Within r2SCAN, In₂AuTi [#123] is found to have an energy above the convex hull of 57 meV/atom, an E_coh per atom of 3.51 eV atom⁻¹, a density of states at the Fermi energy of 0.49 per eV per atom, a band-structure Sommerfeld coefficient γ_band of 4.68 mJ/(mol K²), a ρ_calc of 10.22 g cm⁻³ and a formation energy with SOC of -0.291 eV atom⁻¹. Within r2SCAN, WVP₂ [#26] is found to have an energy above the convex hull of 52 meV/atom, an E_coh per atom of 5.51 eV atom⁻¹, a density of states at the Fermi energy of 0.49 per eV per atom, a band-structure Sommerfeld coefficient γ_band of 4.60 mJ/(mol K²), a ρ_calc of 8.81 g cm⁻³ and a formation energy with SOC of -0.644 eV atom⁻¹. Within r2SCAN, Ga₄InN₅ [#44] is found to have a softest optical mode frequency at q = 0 (negative if unstable) of 98.14 1/cm, a mean linear thermal expansivity at 300 K of 3.583 ×10⁻⁶ K⁻¹, a Gruneisen gamma at 300 K of 0.800, a Cp(300 K) of 180.2 J/(mol K) and a standard entropy at 298.15 K of 175.7 J/(mol K). AlGa₄Co [#140] was studied in r2SCAN+DMFT at 600 K with a fixed double counting, where its magnetic-ion contribution to the states at the poorer edge of the DMFT gap (0 if there is no gap or a wide band sets it) equals 0.00 % and its electronic heat capacity coefficient by DMFT equals 6.24 mJ/(mol K²). Within r2SCAN+rVV10, RuY₂ [#139] is found to have an energy above the convex hull of 1 meV/atom, an E_coh per atom of 5.43 eV atom⁻¹, a density of states at the Fermi energy of 0.39 per eV per atom, a band-structure Sommerfeld coefficient γ_band of 2.73 mJ/(mol K²) and a ρ_calc of 6.19 g cm⁻³. Experiment gives NbTe2 (C2/m) a Sommerfeld coefficient of 3 mJ/(mol K²). NbTe₂ [#160] was studied in PBEsol+DMFT, where its linear specific heat coefficient γ equals 9.084 mJ/(mol K²). CuNi₃ [#166] was studied in r2SCAN, where its energy above the convex hull equals 123 meV/atom, its E_coh per atom equals 4.34 eV atom⁻¹, its density of states at the Fermi energy equals 1.02 per eV per atom, its band-structure Sommerfeld coefficient γ_band equals 9.64 mJ/(mol K²) and its ρ_calc equals 9.25 g cm⁻³. Within r2SCAN, AuNi₃As₈ [#148] is found to have an energy above the convex hull of 20 meV/atom, an E_coh per atom of 3.56 eV atom⁻¹, a density of states at the Fermi energy of 0.29 per eV per atom, a band-structure Sommerfeld coefficient γ_band of 8.3 mJ/(mol K²), a ρ_calc of 8.01 g cm⁻³ and a formation energy with SOC of -0.208 eV atom⁻¹. Within PBEsol+DMFT, NbS [#109] is found to have a linear specific heat coefficient γ of 2.794 mJ/(mol K²). KMgSb [P4/nmm] was studied in PBEsol, where its softest optical mode frequency at q = 0 (negative if unstable) equals 75.61 1/cm, its mean linear thermal expansivity at 300 K equals 21.97 ×10⁻⁶ K⁻¹, its linear thermal expansivity normal to the c-axis at 300 K equals 21.40 ×10⁻⁶ K⁻¹, its linear expansion coefficient α∥c at 300 K equals 23.12 ×10⁻⁶ K⁻¹, its Gruneisen gamma at 300 K equals 1.255 and its Cp(300 K) equals 73.59 J/(mol K). Within a learned potential, quasi-harmonic to first order, at constant pressure, without any electrons' part, on a structure that the potential relaxed and DFT didn't, BaMn₂O₉P₂ [#5] is found to have a Cp at 300 K (MLIP) of 239 J/(mol K). Within r2SCAN, Ag₆IrBa₁₂ [#148] is found to have an energy above the convex hull of 54 meV/atom, an E_coh per atom of 2.75 eV atom⁻¹, a density of states at the Fermi energy of 0.66 per eV per atom, a band-structure Sommerfeld coefficient γ_band of 29.6 mJ/(mol K²), a ρ_calc of 4.78 g cm⁻³ and a formation energy with SOC of -0.173 eV atom⁻¹.